Calculated properties

Compound  Symmetry  System  Functional  Dilatation ΔV/V [%]
LaMnSbO₆  P312  under an applied pressure of 9 GPa  DFT-PBEsol  -5.405